Compound & Symmetry & Theory & Remark & Result \\
\hline
orthorhombic ZnSiN2 & Pna21 & r2SCAN & no self-trapped carrier was found & electron self-trapping energy 0.00 eV \\
strontium metaniobate (SrNb$_2$O$_6$) & P2$_1$/c, monoclinic & r2SCAN & - & electron self-trapping energy 0.20 eV; depth of the self-trapped electron's level 0.65 eV; self-trapping energy of an electron on a metal or metalloid 0.20 eV \\
TaNbO$_5$ & Pmc2$_1$, orthorhombic & r2SCAN+rVV10 & no self-trapped carrier was found & electron self-trapping energy 0.00 eV \\
Ruddlesden-Popper Ba$_3$Zr$_2$S$_7$ & I4/mmm, tetragonal & r2SCAN & no self-trapped carrier was found & electron self-trapping energy 0.00 eV; self-trapping energy of an electron on a metal or metalloid 0.00 eV \\